Simulation summary

tetragonal Ag₂CdSiS₄ (I4̄)
functional: r2SCAN
cell volume V: 357.3 Å³
number of atoms in the cell: 16

orthorhombic Mn₅Cu (Cmmm)
functional: MACE-MPA-0 (machine-learned potential)
volume of the unit cell (12 atoms): 142.9 Å³